First-principles data

Ba2VN3 (No. 64) / r2SCAN meta-GGA / volume of the unit cell: 885.6 Å³ / number of atoms in the cell: 48
Ta2Pd (No. 69) / r2SCAN meta-GGA / unit cell volume (Z = 4): 200.9 Å³
Ir6Sn5Bi (No. 174) / r2SCAN meta-GGA / unit cell volume: 243.1 Å³ / number of atoms in the cell: 12 / volume per atom: 20.26 Å³
Ti5Mo4Ni (P4/mmm) / DFT (PBEsol) / conventional cell volume: 148.7 Å³ / number of atoms in the cell: 10 / volume per atom: 14.87 Å³
SnSi5Ge6 (No. 115) / GFN1-xTB (tight binding) / unit-cell volume: 286.1 Å³ / number of atoms in the cell: 12
Na4Ag2I5Cl (No. 12) / MACE-MPA-0 (machine-learned potential) / unit-cell volume: 763.8 Å³ / number of formula units Z: 2
L10 NiCu (No. 123) / EAM (force field) / unit cell volume (2 atoms): 23.10 Å³ / volume per atom: 11.55 Å³
chromium diantimonide (CrSb2) (No. 34) / MACE-MPA-0 (machine-learned potential) / cell volume (Z = 2): 137.1 Å³
TiPt2Ga (No. 194) / mBEEF / cell volume V (Z = 2): 124.5 Å³
Cs2OsO5 (No. 42) / r2SCAN+rVV10 / cell volume (32 atoms): 735.0 Å³
LaMg3(CN2)2F5 (No. 8) / HSE06 hybrid DFT / unit cell volume (30 atoms): 366.9 Å³
LaBi3Ni4O12 (No. 1) / r2SCAN+U / unit cell volume (20 atoms): 236.2 Å³